DFT results

Calculations on F1 Na1 O3 W1 (Cmc2<sub>1</sub>, orthorhombic) with DFT-r2SCAN yield an atomic volume of 13.3 Å3/atom. Calculations on La4InTe2Se (P2/m) with r²SCAN+rVV10 (remark: metallic, and in good metals electrons carry most of the heat) yield a B/G of 2.06, a longitudinal sound velocity v<sub>L</sub> of 3.84 km/s, a transverse sound velocity of 2.09 km/s, a Debye-averaged speed of sound of 2.33 km/s, a θ<sub>Debye</sub> of 216 K and a glass limit of κ<sub>lat</sub> of 0.43 W m⁻¹ K⁻¹. Calculations on CaV2O6 (C2/m) (at 300 K) with DFT-r2SCAN yield a median MFP of heat-carrying phonons of 6.9 nm, a median phonon group velocity (heat-carrying modes) of 3.3 km/s and a median relaxation time τ of the heat carriers of 2.3 ps. With DFT-r2SCAN, we obtain for Pt2 Sc3 Sn3 (P-62m, hexagonal) a Sc 3d orbital occupancy per atom of 1.9, an occupied Sc 3d band centre relative to E<sub>F</sub> of -2.61 eV, a Pt 5d orbital occupancy per atom of 9.0, an occupied Pt 5d band centre relative to E<sub>F</sub> of -3.88 eV, a Sn 5s orbital occupancy per atom of 1.5 and an occupied Sn 5s band centre relative to E<sub>F</sub> of -7.78 eV. With DFT-r2SCAN, we obtain for ordered Mg<sub>0.625</sub>Hg<sub>0.375</sub> (P6<sub>3</sub>/mcm, hexagonal) a net spin moment of 0.00 μB per atom. Calculations on Cu10Sn5Te14I (P1) with BEEF-vdW (remark: doubtful: the average over energy may be far from the value at the Fermi level itself, and can even change the other way) yield a mean density of states in a window of roughly ±0.4 eV centred on E<sub>F</sub> of 0.280 states/eV per atom. With r²SCAN+rVV10, we obtain for As2 K1 Pa1 (R-3m, rhombohedral) (T/K = 300) a cubic anharmonicity of the forces at classical thermal amplitudes as a percentage of the harmonic term of 20, a percentage share of four-phonon interactions in the scattering of heat-conducting phonons of 8 and a coherence contribution to lattice thermal conductivity in percent of 1. Calculations on Br2 O1 Rb4 (I4/mmm, tetragonal) with r²SCAN with spin–orbit coupling (remark: The undoped crystal's own electrons and holes change the coefficient by 10 μV/K or more up to 10¹⁹ per cm³ at 900 K, and the second set's often at heavier doping and lower temperature too. Those values hang on the gap, and on giving electrons and holes the same relaxation time. r2SCAN usually makes a gap too narrow. HSE06 gives these bands a gap of 1.70 eV) yield an intrinsic σ/τ at 600 K of 0.0014 ×10¹⁸ per Ω m s and an intrinsic σ/τ at 900 K of 0.046 ×10¹⁸ per Ω m s. With MACE-MPA-0 (machine-learned potential), we obtain for NbAl2Co (Fmmm) an atomic volume of 14.8 Å3/atom. With DFT-r2SCAN, we obtain for a neutral N interstitial in MnPdNi4 (F-43m) (24-atom cell, from the pure elements) an E<sub>f</sub> of 0.84 eV. Calculations on Cu3 Ge1 Nb1 O11 Ta2 (C2/c, monoclinic) with r²SCAN+U yield a formation energy of -2.27 eV atom⁻¹. Calculations on P2 Se7 (P2<sub>1</sub>/c, monoclinic) with r²SCAN+rVV10 yield a calculated E<sub>g</sub> (direct) of 1.41 eV. Calculations on NaCaBe2(BO3)2F (Cc) with DFT-r2SCAN (remark: signs depend on the cell's orientation) yield a piezoelectric strain tensor component d<sub>11</sub> of -0.8 pC/N, a piezoelectric strain tensor component d<sub>12</sub> of 0.4 pC/N, a piezoelectric strain tensor component d<sub>13</sub> of 0.2 pC/N, a piezoelectric strain tensor component d<sub>15</sub> of -6.8 pC/N, a piezoelectric strain tensor component d<sub>24</sub> of 6.3 pC/N and a piezoelectric strain tensor component d<sub>26</sub> of -1.0 pC/N. Calculations on N2 O1 Zr2 (P1, triclinic) with r²SCAN shifted to the HSE06 gap yield a lowest photon energy with direct absorption coefficient α<sub>dir</sub> ≥ 1 μm⁻¹ of 3.34 eV, a calculated offset of the absorption onset above the band gap of 0.53 eV, a lowest photon energy with direct absorption coefficient α<sub>dir</sub> ≥ 10 μm⁻¹ of 3.90 eV, an absorption coefficient at 589 nm from direct transitions of 0.00 per μm and a photovoltaic efficiency limit of a 0.5 μm film from direct optical transitions of 2.5 %. Calculations on SiCP2 (P2/m) with DFT-HSE06 yield a calculated energy band gap of 0.00 eV. Calculations on O4 Ra2 Th1 (Pbam, orthorhombic) with DFT-r2SCAN yield a formation energy of -3.27 eV atom⁻¹. With WC, we obtain for Ga1 In1 N4 Sn1 Zn1 (Pm, monoclinic) an atomic volume of 13.7 Å3/atom. With r²SCAN+U shifted to the HSE06 gap, we obtain for Mo1 O6 Rb1 U1 (Imma, orthorhombic) a refractive index at 589 nm for light polarized along a of 2.70, a b-axis refractive index at 589 nm of 2.36 and a real part of the refractive index for E ∥ c at 589 nm of 2.79. With PET-OMat-S (machine-learned potential), we obtain for Ni5 Si3 (Cmmm, orthorhombic) a bulk elastic modulus of 200 GPa. Calculations on Al1 In1 Mn1 Se4 (I-4, tetragonal) (T/K = 300) with r²SCAN+rVV10 yield a median MFP of heat-carrying phonons of 86 nm, a median phonon group velocity (heat-carrying modes) of 2.0 km/s and a median relaxation time τ of the heat carriers of 38 ps. Calculations on Cu2 Se3 Si1 (Cmc2<sub>1</sub>, orthorhombic) with DFT-r2SCAN yield a square root of the per-axis mean-square displacement (MSD) of Cu at 298 K of 0.128 Å, a square root of the per-axis mean-square displacement (MSD) of Si at 298 K of 0.090 Å and a square root of the per-axis mean-square displacement (MSD) of Se at 298 K of 0.096 Å. Calculations on ordered Zr<sub>0.5</sub>Ti<sub>0.5</sub>CoIrZn (P-4m2, tetragonal) with DFT-r2SCAN yield a Bader partial charge averaged over Zr sites of 1.65 e, a Bader partial charge averaged over Ti sites of 1.51 e, a Bader partial charge averaged over Co sites of -0.24 e, a Bader partial charge averaged over Ir sites of -1.59 e and a Bader partial charge averaged over Zn sites of 0.25 e. Calculations on double perovskite Sr<sub>2</sub>InOsO<sub>6</sub> with DFT-r2SCAN yield an In 5s orbital occupancy per atom of 0.5, an In 5s-band center vs. VBM (occupied states) of -7.09 eV, an In 5p orbital occupancy per atom of 0.7, an In 5p-band center vs. VBM (occupied states) of -4.99 eV, an Os 5d orbital occupancy per atom of 5.2 and an Os 5d-band center vs. VBM (occupied states) of -4.43 eV. Calculations on Ge2Y2S5 (P-3m1) (on the lattice of Ge2Bi2S5) with rVV10 yield a lowest ω<sub>opt</sub>(Γ) (< 0 if imaginary) of -85.88 1/cm. With r²SCAN+U, we obtain for Ba1 Fe2 O8 P2 (P1, triclinic) (T/K = 600) a lattice thermal conductivity κ<sub>L</sub> of 1.7 W m⁻¹ K⁻¹, a k<sub>L</sub> (no isotope scattering) of 1.7 W m⁻¹ K⁻¹, a κ<sub>L</sub> at 100 nm grain size of 1.6 W m⁻¹ K⁻¹, a phononic thermal diffusivity of 0.59 mm²/s, a volumetric heat capacity at constant volume of 2.94 MJ/(m³ K) and a heat-capacity-weighted relative anharmonic linewidth (% of phonon frequency) of 5.0. With DFT-r2SCAN, we obtain for Au2 Ca2 Sn1 (C2/c, monoclinic) a Bader partial charge averaged over Ca sites of 1.41 e, a Bader partial charge averaged over Au sites of -1.14 e and a Bader partial charge averaged over Sn sites of -0.53 e. Calculations on Ba1 La1 Rh1 Sr2 (P4/mmm, tetragonal) with DFT-r2SCAN yield a bulk elastic modulus of 23 GPa. With r²SCAN+rVV10 shifted to the HSE06 gap, we obtain for Se1 Sn1 Te1 (C2/m, monoclinic) a calculated offset of the absorption onset above the band gap of 0.39 eV, a lowest photon energy with direct absorption coefficient α<sub>dir</sub> ≥ 10 μm⁻¹ of 1.42 eV, an absorption coefficient at 589 nm from direct transitions of 36 per μm and a photovoltaic efficiency limit of a 0.5 μm film from direct optical transitions of 5.0 %. With r²SCAN+rVV10, we obtain for Sn3GeS6 (P21/m) an E_above_hull of 86 meV atom⁻¹, an E<sub>coh</sub> of 3.69 eV atom⁻¹, a mass density of 4.35 g/cm^3 and a SOC-corrected formation energy of -0.396 eV atom⁻¹. With DFT-r2SCAN, we obtain for Co1 La4 Pt1 (C2/c, monoclinic) a mean La Bader volume of 28.0 Å^3, a mean Co Bader volume of 28.8 Å^3 and a mean Pt Bader volume of 38.1 Å^3. With r²SCAN+rVV10 with HSE06 band edges, we obtain for a Cu vacancy defect in Ag1 Cu1 Ga2 Se2 Te2 (C2, monoclinic) a charge-state transition level (0/1-) referenced to the VBM of 0.04 eV and a charge-state transition level (0/1-) under the CBM of 1.15 eV. With r²SCAN+rVV10, we obtain for La2 Rh1 Te1 (P2<sub>1</sub>/m, monoclinic) a bare conduction-electron plasma energy E<sub>p</sub> of 3.03 eV, a smallest principal Drude plasma energy ħω_p of 2.53 eV, a lowest bulk plasmon energy of 10.05 eV, an absorptance averaged over the solar spectrum in the opaque limit of 59 %, a daylight transmittance of a 10 nm film of 37 % and a width of the hyperbolic region of 0.07 eV.